At the r2SCAN level, NaAg2ZnF6 in P21/c shows an energy above hull of 28 meV/atom, a cohesive energy of 3.35 eV/atom, a states at Fermi level of 0.17 per eV per atom, an unenhanced Sommerfeld coefficient of 3.9 mJ/(mol K²) and a density of 5.38 g/cm³.
According to r²SCAN+U, Sr3Mn2CmO8 in Amm2 has an energy above hull of 0.0 meV/atom, a states at Fermi level of 0.05 per eV per atom, an unenhanced Sommerfeld coefficient of 0.13 ×10⁻⁴ k_B/K per atom, a density of 6.80 g/cm³, a net moment of 0.00 μB per formula unit and a formation energy with spin-orbit coupling of -2.855 eV/atom.
According to r2SCAN, ZrRuSb in F-43m has an isochoric heat capacity (50 K) of 25.5 J/(mol K), an isochoric heat capacity (100 K) of 53.7 J/(mol K), an isochoric heat capacity (200 K) of 68.4 J/(mol K), an isochoric heat capacity (298 K) of 72.0 J/(mol K), an isochoric heat capacity (600 K) of 74.1 J/(mol K) and an isochoric heat capacity (1000 K) of 74.7 J/(mol K).
At the r²SCAN+U+rVV10 level, tetragonal Ca₂NiO₃Br in #129 shows an energy above hull of 41 meV/atom, a states at Fermi level of 0.15 per eV per atom, an unenhanced Sommerfeld coefficient of 2.52 mJ/(mol K²) and a density of 4.29 g/cm³.
At the r2SCAN level, cubic Sc₄CoAg in #216 shows an energy above hull of 13 meV/atom, a cohesive energy of 4.15 eV/atom, a states at Fermi level of 1.11 per eV per atom, an unenhanced Sommerfeld coefficient of 15.66 mJ/(mol K²) and a density of 4.84 g/cm³.
According to PBEsol+DMFT, a (111)-oriented surface of cubic Fe₃As in #221 (4.1-Å-thick slab) has an electronic heat capacity coefficient γ of 134.96 mJ/(mol K²).
According to r2SCAN, Sr4Ag3Au5 in Pm has an energy above hull of 0.0 meV/atom, a cohesive energy of 3.37 eV/atom, a states at Fermi level of 0.30 per eV per atom, an unenhanced Sommerfeld coefficient of 8.4 mJ/(mol K²), a density of 9.24 g/cm³ and a formation energy with spin-orbit coupling of -0.626 eV/atom.
At the r2SCAN level, Ca2MgAl3 in R-3m shows an energy above hull of 25 meV/atom, a cohesive energy of 3.06 eV/atom, a states at Fermi level of 0.49 per eV per atom, an unenhanced Sommerfeld coefficient of 6.90 mJ/(mol K²) and a density of 2.27 g/cm³.
At the r2SCAN level, hexagonal BaSrCu₄Si₂ in #187 shows an energy above hull of 6 meV/atom, a cohesive energy of 3.90 eV/atom, a states at Fermi level of 0.42 per eV per atom, an unenhanced Sommerfeld coefficient of 7.92 mJ/(mol K²) and a density of 5.45 g/cm³.
According to r2SCAN, monoclinic BaPt₄As₆ in #15 has an isochoric heat capacity (50 K) of 79 J/(mol K), an isochoric heat capacity (100 K) of 173 J/(mol K), an isochoric heat capacity (200 K) of 240 J/(mol K), an isochoric heat capacity (298 K) of 257 J/(mol K), an isochoric heat capacity (600 K) of 271 J/(mol K) and an isochoric heat capacity (1000 K) of 273 J/(mol K).
According to r²SCAN+rVV10, tetragonal Ba₂Ag₄SnSb₃ in #115 has an energy above hull of 3 meV/atom, a cohesive energy of 3.46 eV/atom, a states at Fermi level of 0.31 per eV per atom, an unenhanced Sommerfeld coefficient of 7.3 mJ/(mol K²), a density of 7.42 g/cm³ and a formation energy with spin-orbit coupling of -0.567 eV/atom.
According to r²SCAN+rVV10, monoclinic CuHg₂InSe₄ in #8 has an energy above hull of 32 meV/atom, a cohesive energy of 2.75 eV/atom, a states at Fermi level of 0.007 per eV per atom, an unenhanced Sommerfeld coefficient of 0.136 mJ/(mol K²), a density of 7.03 g/cm³ and a formation energy with spin-orbit coupling of -0.370 eV/atom.
According to r2SCAN, tetragonal IrPt₂Al₃ in #123 has an energy above hull of 87 meV/atom, a cohesive energy of 5.88 eV/atom, a states at Fermi level of 0.30 per eV per atom, an unenhanced Sommerfeld coefficient of 4.32 mJ/(mol K²), a density of 13.02 g/cm³ and a formation energy with spin-orbit coupling of -0.967 eV/atom.
According to r2SCAN, hexagonal La₃Pd₂PtIn₃ in #189 has an energy above hull of 24 meV/atom, a cohesive energy of 4.60 eV/atom, a states at Fermi level of 0.90 per eV per atom, an unenhanced Sommerfeld coefficient of 18.99 mJ/(mol K²), a density of 8.93 g/cm³ and a formation energy with spin-orbit coupling of -0.940 eV/atom.
According to r2SCAN, monoclinic V₄CSe₅ in #12 has an energy above hull of 181 meV/atom, a cohesive energy of 4.66 eV/atom, a states at Fermi level of 0.25 per eV per atom, an unenhanced Sommerfeld coefficient of 5.9 mJ/(mol K²) and a density of 5.66 g/cm³.
According to r2SCAN, tetragonal Cu₂MgO₄ in #88 has an isochoric heat capacity (50 K) of 12.6 J/(mol K), an isochoric heat capacity (100 K) of 46.2 J/(mol K), an isochoric heat capacity (200 K) of 98.7 J/(mol K), an isochoric heat capacity (298 K) of 128.8 J/(mol K), an isochoric heat capacity (600 K) of 160.3 J/(mol K) and an isochoric heat capacity (1000 K) of 169.4 J/(mol K).
At the r2SCAN level, Gd2S3-type scandium(III) oxide (Sc2O3) in #62 shows a vibrational entropy (50 K) of 2.5 J/(mol K), a vibrational entropy (100 K) of 14.5 J/(mol K), a vibrational entropy (200 K) of 50.0 J/(mol K), a vibrational entropy (298 K) of 83.5 J/(mol K), a vibrational entropy (600 K) of 158.5 J/(mol K) and a vibrational entropy (1000 K) of 219.5 J/(mol K). In experiments on Sc2O3 (Ia-3), the standard entropy is 77 J/(mol K) (298 K).
According to r2SCAN, Cs4AcPa3O12 in Im-3m has an energy above hull of 66 meV/atom, a cohesive energy of 5.97 eV/atom, a states at Fermi level of 0.44 per eV per atom, an unenhanced Sommerfeld coefficient of 21.0 mJ/(mol K²), a density of 7.39 g/cm³ and a formation energy with spin-orbit coupling of -3.041 eV/atom.
At the r²SCAN, quasi-harmonic to first order, at constant pressure, with the electrons' part, if any level, hexagonal ScNb₃O₆ in #182 shows a heat capacity at constant pressure at 300 K by r2SCAN of 185 J/(mol K).
At the PBEsol+DMFT level, hexagonal TiAlB₄ in #191 (under biaxial strain of +3% in the (112̄0) plane) shows an electronic heat capacity coefficient γ of 3.228 mJ/(mol K²).
At the PBEsol+DMFT level, cubic LaYMn₂Al₆ in #225 shows an electronic heat capacity coefficient γ of 10.84 mJ/(mol K²).
According to PBEsol+DMFT, rhombohedral CuGaW₂O₆ in #146 has an electronic heat capacity coefficient γ of 13.30 mJ/(mol K²).
According to PBEsol+DMFT, rhombohedral MnNi₂Al₄ in #166 has an electronic heat capacity coefficient γ of 59.227 mJ/(mol K²).
According to r²SCAN+rVV10, rhombohedral IrTe₆Br₃ in #167 has an isochoric heat capacity (50 K) of 120 J/(mol K), an isochoric heat capacity (100 K) of 198 J/(mol K), an isochoric heat capacity (200 K) of 234 J/(mol K), an isochoric heat capacity (298 K) of 242 J/(mol K), an isochoric heat capacity (600 K) of 248 J/(mol K) and an isochoric heat capacity (1000 K) of 249 J/(mol K).
According to r2SCAN, La2RhIr3Sn4 in P-4m2 has an energy above hull of 0.0 meV/atom, a cohesive energy of 5.49 eV/atom, a states at Fermi level of 0.56 per eV per atom, an unenhanced Sommerfeld coefficient of 13.2 mJ/(mol K²), a density of 10.84 g/cm³ and a formation energy with spin-orbit coupling of -0.714 eV/atom.
According to r2SCAN, hexagonal SrIrGe in #194 has an energy above hull of 48 meV/atom, a cohesive energy of 4.90 eV/atom, a states at Fermi level of 0.57 per eV per atom, an unenhanced Sommerfeld coefficient of 4.05 mJ/(mol K²), a density of 8.25 g/cm³ and a formation energy with spin-orbit coupling of -0.612 eV/atom.
According to r2SCAN, cubic CaAu₄Bi in #216 has an energy above hull of 8 meV/atom, a cohesive energy of 3.44 eV/atom, a states at Fermi level of 0.37 per eV per atom, an unenhanced Sommerfeld coefficient of 5.28 mJ/(mol K²), a density of 13.49 g/cm³ and a formation energy with spin-orbit coupling of -0.423 eV/atom.
According to r²SCAN+U, triclinic Cu₂Fe₃Ti(PO₄)₆ in #1 has an energy above hull of 48 meV/atom, a states at Fermi level of 0.22 per eV per atom, an unenhanced Sommerfeld coefficient of 18.7 mJ/(mol K²) and a density of 3.52 g/cm³.
According to PBEsol+DMFT, FeMn4 in I4/m (remark: not the ground state) has an electronic heat capacity coefficient γ of 33.265 mJ/(mol K²).
According to r2SCAN, tetragonal SrAu₆Zn in #123 has an energy above hull of 75 meV/atom, a cohesive energy of 3.32 eV/atom, a states at Fermi level of 0.36 per eV per atom, an unenhanced Sommerfeld coefficient of 6.88 mJ/(mol K²), a density of 13.34 g/cm³ and a formation energy with spin-orbit coupling of -0.343 eV/atom.
At the r²SCAN+rVV10 level, melt-quenched amorphous Ge–Se–S (40 at.% Ge, 39 at.% Se and 21 at.% S) (remark: a learned potential made the glass) shows a vibrational entropy at 300 K of 4.46 k_B per atom and a zero-point energy of 31.6 meV/atom.
At the r²SCAN+rVV10 level, melt-quenched amorphous aluminum lanthanum oxide (Al₀.₈₅La₀.₁₅O₁.₅) (remark: a learned potential made the glass) shows a vibrational entropy at 300 K of 1.83 k_B per atom and a zero-point energy of 85.2 meV/atom.